Computed values

We ran hybrid DFT (HSE06) on In3Al2P2Sb3 (R3m, no. 160) (under biaxial strain of -3% in the (0001) plane) and found that its theoretical band gap is 0.28 eV. We ran DFT (r2SCAN) on V5NiIr4 (P4/mmm, no. 123) and found that its theoretical band gap is 0.00 eV. When TlAsF6 (thallium hexafluoroarsenate) (R-3, no. 148) is calculated with hybrid DFT (HSE06), the theoretical band gap is 6.20 eV. We ran hybrid DFT (HSE06) on CdSb2SeSCl2 (Cm, no. 8) and found that its theoretical band gap is 0.00 eV.